First-principles data

Calculations on a native O interstitial in monoclinic In2MoO4(TeO3)2 in P2_1/c with r²SCAN+rVV10 with HSE06 band edges yield a (+2/0) transition level above the valence band of 1.26 eV, a (+2/0) transition level below the conduction band of 2.66 eV, a (0/-2) transition level above the valence band of 2.17 eV and a (0/-2) transition level below the conduction band of 1.74 eV.
Calculations on rhombohedral Ti2MnFe3 in R-3m with r²SCAN yield a V_zz(Ti) of 0.73 ×10²¹ V/m², a η of the EFG at Ti of 0.00, a size of the Ti NMR quadrupolar coupling C_Q of 4.38 MHz, a Ti NQR frequency ν_NQR (highest line) of 0.938 MHz, a V_zz(Mn) of -5.82 ×10²¹ V/m² and a η of the EFG at Mn of 0.00.
Calculations on orthorhombic Ce4O4S3 in Pbam with r²SCAN yield a Ce-5d N(E_F) per eV per Ce atom of 0.040, a Ce-4f N(E_F) per eV per Ce atom of 3.15, an O-2p N(E_F) per eV per O atom of 0.017 and a S-3p N(E_F) per eV per S atom of 0.053.
With r²SCAN, we obtain for Zr3CSb in Cmcm a plasma energy ħω_p of 3.10 eV, a √⟨v_F²⟩ of 3.94 ×10⁵ m/s, a ρ·λ of 21.7 ×10⁻¹⁶ Ω m², a minimum plasma frequency of 2.23 eV, a plasma frequency along the direction where it is highest of 4.03 eV and a ρλ along the most favorable axis of 13.4 ×10⁻¹⁶ Ω m².
With r²SCAN+rVV10, we obtain for Cu3HgTe4 in P-43m a calculated band-gap energy of 0.00 eV.
Calculations on LaSc3 in Cmmm with MACE-MPA-0 (machine-learned potential) (remark: without LO-TO splitting) yield a highest Γ-point phonon frequency of 165 cm^-1.
Calculations on triclinic FeTeBr7 in P1 with r²SCAN+U+rVV10 yield a Bader partial charge averaged over Fe sites of 1.41 e, a Bader partial charge averaged over Te sites of 1.43 e and a Bader partial charge averaged over Br sites of -0.41 e.
With DFT-LDA, we obtain for trigonal HfTa2SiC4 in P3m1 (at the lattice parameters of HfTi2SiC4) a calculated band-gap energy of 0.00 eV.
With r²SCAN, we obtain for monoclinic MoAs4 in C2/c a DOS at E_F of 0.14 per eV per atom.
With the study of a defect (r²SCAN+rVV10, against HSE06's band edges), we obtain for Bi on Te's site in Cd2ZnTe3 in Cc an energy of formation of the defect with the Fermi energy at the gap centre, in the growth limit that favours it of 0.89 eV and an E_form (lowest-energy defect site, midgap E_F, growth conditions favouring the defect) of 0.83 eV.
Calculations on cubic CsRbV2N4 in F-43m (uniaxial strain ε = -1% along [110]) with GGA-PBEsol yield a strain energy of 0.630 meV atom⁻¹ and a uniaxial stress (tension positive) of -1.142 GPa.
Calculations on monoclinic AlIn3P3Sb in Pm (uniaxial strain ε = +1.2% along [100]) with DFT-LDA (remark: doubtful: the gap is so narrow that the bands may be crossed or inverted) yield a calculated lowest direct bandgap of 0.156 eV.
With r²SCAN+rVV10, we obtain for tetragonal MgAl2Se4 in P-42m a shortest Al–Se distance of 2.41 Å and a shortest Mg–Se distance of 2.55 Å.
Calculations on rhombohedral Ni4Al3Ge(10-11) in R3 (NiAl-terminated, with NiAl and NiAl beneath and, on the other side, NiGe-terminated, with NiAl beneath) with r²SCAN yield a surface energy γ̄ (mean of top and bottom surfaces) of 1.71 J/m² and an average of the principal surface stresses (mean of both faces, tension positive) of 2.2 N/m.
With r²SCAN+rVV10, we obtain for tetragonal In2SnF4 in I4/mmm (at the lattice parameters of In2PbF4) a lowest ω_opt(Γ) (< 0 if imaginary) of -72.53 cm^-1.
Calculations on orthorhombic SrAu3Ga3 in Pmmn with r²SCAN yield a V_zz(Sr) of -1.88 ×10²¹ V/m², a η of the EFG at Sr of 0.18, a size of the Sr NMR quadrupolar coupling C_Q of 13.8 MHz and a Sr NQR frequency ν_NQR (highest line) of 2.30 MHz.